Simulation summary

LaVF7 in P21/c was studied in r2SCAN+U+rVV10, where its mass density equals 4.58 g/cm^3 and its ΔE vs. competing phases equals 7 meV/atom.